Q: What does Meep, on r2SCAN+U with the gap of HSE06 give for triclinic Na2Ni3O5 (sodium nickel oxide) (space group P-1)?
A: The wire-grid extinction ratio at 248 nm is 25.4 dB and the wire-grid transmittance at 248 nm is 47 %.

Task: estimate the r2SCAN+U result for triclinic GeV2O6 (space group P-1) (for T = 300 K).
Answer: cubic forces at classical thermal displacements percent of harmonic 14, four phonon percent of heat carrying phonons scattering 4 and tunnelling percent of conductivity 3

Q: What does HSE give for the oxygen vacancy paired with calcium replacing gallium (V_O–Ca_Ga) in beta-Ga2O3?
A: The metastable transition level above valence band (+1/0) is 3.49 eV, the metastable transition level below conduction band (+1/0) is 0.70 eV, the metastable transition level above valence band (0/-1) is 2.55 eV and the metastable transition level below conduction band (0/-1) is 1.63 eV.

Task: estimate the r2SCAN+rVV10 result for orthorhombic SnClF (space group Pnma).
Answer: energy above hull 0.0 meV/atom, cohesive energy 3.74 eV/atom, density 4.35 g/cm³ and formation energy with spin-orbit coupling -1.845 eV/atom

Task: estimate the r²SCAN result for orthorhombic HfTi2AlN (hafnium titanium aluminum nitride) (space group Cmcm) (remark: metallic, and in good metals electrons carry most of the heat).
Answer: bulk over shear modulus 1.35, longitudinal sound speed 6.59 km/s, transverse sound speed 4.02 km/s, mean sound speed 4.44 km/s, Debye temperature 539 K and minimum lattice thermal conductivity 1.4 W/(m K)

Task: estimate the r2SCAN+rVV10 result for C18H20O4 (space group P-1).
Answer: hole mass (at 2° from a) 2.0 m_e, hole mass (at 21° from b) 7.1 m_e and hole mass (at 19° from the normal to the ab plane) 15 m_e

Q: What does r²SCAN give for cubic Ba2PtHfO6 (barium platinum hafnium oxide) (space group Fm-3m) (for T = 600 K)?
A: The lattice thermal conductivity is 4.3 W/(m K), the isotopically pure lattice thermal conductivity is 4.3 W/(m K), the lattice thermal conductivity in 100 nm grains is 3.4 W/(m K), the lattice thermal diffusivity is 1.5 mm²/s, the isochoric heat capacity is 2.84 MJ/(m³ K) and the heat capacity weighted anharmonic linewidth percent of frequency is 3.5.

Q: What does r²SCAN give for tetragonal CeDyZn2As2O2 (space group P4mm) (remark: 4f levels left out)?
A: The net moment without the 4f moments of Dy is 1 μB per formula unit and the magnetisation without the 4f moments of Dy is 0.082 T.

Q: What does HSE give for triclinic V4O3F9 (space group P1)?
A: The calculated band gap is 2.91 eV.

Q: What does optB88-vdW give for Ba2GdInTe5 (space group Cmc21)?
A: The calculated band gap is 0.59 eV.

Q: What does r2SCAN+rVV10 give for orthorhombic CsKLiBr3 (cesium potassium lithium bromide) (space group Cmcm)?
A: The distance to the next valence band is 0.00 eV.

Q: What does r2SCAN+U give for the (120) surface plane of βII-Li2MnSiO4 (terminated by Li over MnO, O and LiO, from the bulk band edges)?
A: The surface electron affinity is 1.02 eV.

Task: estimate the r²SCAN result for tetragonal PrIrIn5 intermetallic (space group P4/mmm).
Answer: shear modulus 43.5 GPa, Young's modulus 110 GPa, Poisson ratio 0.27, density 9.06 g/cm³, hydrostatic bulk modulus 79.6 GPa and universal anisotropy index 0.06

Task: estimate the r²SCAN result for monoclinic Mn5Fe intermetallic (space group C2/m).
Answer: calculated band gap 0.00 eV

Q: What does r²SCAN give for Ba2Mg6Zn (space group C2/m)?
A: The electrons per atom (filled shells, Ba 5p) is 6.0, the band centre from the Fermi level (filled shells, Ba 5p) is -14.11 eV, the electrons per atom (filled shells, Zn 3d) is 10 and the band centre from the Fermi level (filled shells, Zn 3d) is -7.08 eV.

Task: estimate the r²SCAN result for rhombohedral FePd2Ag intermetallic (space group R-3m).
Answer: shear modulus 48.9 GPa, Young's modulus 132 GPa, Poisson ratio 0.35, density 10.5 g/cm³, hydrostatic bulk modulus 151 GPa and universal anisotropy index 1.4

Task: estimate the r²SCAN result for monoclinic CuMg5O6 (copper magnesium oxide) (space group C2/m).
Answer: field gradient Vzz (Cu) -20.7 ×10²¹ V/m², field gradient's asymmetry (Cu) 0.02, quadrupole coupling size (Cu) 110 MHz and highest NQR line (Cu) 55.1 MHz

Q: What does r2SCAN+rVV10 give for amorphous Sb21Si18S61 (remark: a learned potential made the glass; its conductivities tend to be high)?
A: The Cahill-Pohl minimum thermal conductivity at 300 K is 0.31 W/(m K), the Cahill-Pohl minimum thermal conductivity at high temperature is 0.32 W/(m K), the longitudinal speed of sound is 2.59 km/s and the transverse speed of sound is 1.37 km/s.

Task: estimate the r²SCAN result for rhombohedral K2PdU3O12 (potassium palladium uranium oxide) (space group R-3m).
Answer: mean Bader charge (K) 0.93 e, mean Bader charge (Pd) 1.63 e, mean Bader charge (U) 3.02 e and mean Bader charge (O) -1.05 e

Task: estimate the r2SCAN+U shifted to the HSE06 gap result for monoclinic BaCo3O6 (barium cobalt oxide) (space group C2/m).
Answer: refractive index at 589 nm (perpendicular to the ab plane) 2.22, refractive index at 589 nm (along b) 2.57 and refractive index at 589 nm (along a) 2.60

Q: What does HSE give for tetragonal CsNaOsO4 (cesium sodium osmium oxide) (space group I-4) (ε_biax = -1% in the (100) plane)?
A: The calculated band gap is 2.56 eV.

Q: What does r2SCAN+DMFT at 600 K with a fixed double counting give for MnFeSi2 (space group Fm-3m)?
A: The paramagnet's gap in DMFT's optics is 0.0 eV, the reflectance at 5000 nm by DMFT is 95 % and the solar absorptance of a flat surface by DMFT is 49 %.

Q: What does r2SCAN+SOC give for cubic In3AlSb4 (indium aluminum antimonide) (space group P-43m) (remark: The undoped crystal's own electrons and holes change the coefficient by 10 μV/K or more up to 10¹⁸ per cm³ at 600 K and up to 10¹⁹ at 900 K, and the second set's often at heavier doping and lower temperature too. Those values, of which some even have their sign reversed, hang on the gap, and on giving electrons and holes the same relaxation time. r2SCAN usually makes a gap too narrow. HSE06 gives these bands a gap of 0.60 eV)?
A: The undoped Seebeck coefficient with scattering by density of states (300 K) is -618 μV/K, the undoped Seebeck coefficient with scattering by density of states (600 K) is -292 μV/K and the undoped Seebeck coefficient with scattering by density of states (900 K) is -196 μV/K.

Q: What does r2SCAN+D3(BJ) give for trigonal Cu2AsCl (space group P3m1) (external pressure of 1.5 GPa)?
A: The volume is 16.4 Å³ per atom.